DFT results

[r2SCAN+rVV10 with independent particles and G0W0's gap, where absorption reaches 1 per μm] β-BeO2H2, gap: G0W0, wavelength: 157, thickness: 500 (remark: 0.38 eV above the gap): optical absorption edge taken at α = 1 μm⁻¹ = 9.50 eV
[r2SCAN with independent particles and HSE06's gap, where absorption reaches 1 per μm] Nb2O5 (space group No. 141) (remark: by direct transitions alone, 0.85 eV above the indirect gap): optical absorption edge taken at α = 1 μm⁻¹ = 3.85 eV
[r2SCAN+D4 with independent particles and HSE06's gap, where absorption reaches 1 per μm] Y7Te8I5 (space group Cm), gap: HSE06, wavelength: 589, thickness: 500 (remark: by direct transitions alone, 0.58 eV above the indirect gap): optical absorption edge taken at α = 1 μm⁻¹ = 2.36 eV
[r2SCAN+rVV10 with independent particles and HSE06's gap, where absorption reaches 1 per μm] PoSeS (space group No. 156), gap: HSE06, wavelength: 589, thickness: 500 (remark: by direct transitions alone, 0.44 eV above the indirect gap): optical absorption edge taken at α = 1 μm⁻¹ = 1.48 eV
[r2SCAN with independent particles and HSE06's gap, where absorption reaches 1 per μm] AgYCaS3 (space group No. 160) (remark: by direct transitions alone, 0.81 eV above the indirect gap): optical absorption edge taken at α = 1 μm⁻¹ = 2.41 eV
[r2SCAN with independent particles and HSE06's gap, where absorption reaches 1 per μm] AlInBa2O5 (space group No. 194): optical absorption edge taken at α = 1 μm⁻¹ = 3.65 eV
[r2SCAN+rVV10 with independent particles and HSE06's gap, where absorption reaches 1 per μm] K3NbSe4 (space group Pnma): optical absorption edge taken at α = 1 μm⁻¹ = 2.89 eV
[r2SCAN+rVV10 with independent particles and HSE06's gap, where absorption reaches 1 per μm] SnSbTe2Cl (space group R3m): optical absorption edge taken at α = 1 μm⁻¹ = 1.24 eV
[r2SCAN with independent particles and HSE06's gap, where absorption reaches 1 per μm] W2Rb2O7 (space group No. 14) (remark: by direct transitions alone, 0.63 eV above the indirect gap): optical absorption edge taken at α = 1 μm⁻¹ = 4.56 eV
[r2SCAN with independent particles and HSE06's gap, where absorption reaches 1 per μm] ZrScNa3Se5 (space group No. 8), gap: HSE06, wavelength: 589, thickness: 500 (remark: by direct transitions alone, 0.16 eV above the indirect gap): optical absorption edge taken at α = 1 μm⁻¹ = 1.62 eV
[an independent-particle absorption spectrum (r2SCAN, shifted to HSE06's gap)] HfNa5As3 (space group No. 14) (remark: by direct transitions alone, 0.20 eV above the indirect gap): optical absorption edge taken at α = 1 μm⁻¹ = 1.77 eV
[r2SCAN+rVV10 with independent particles and HSE06's gap, where absorption reaches 1 per μm] TiLi5P3 (space group No. 12) (remark: by direct transitions alone, 0.33 eV above the indirect gap): optical absorption edge taken at α = 1 μm⁻¹ = 1.58 eV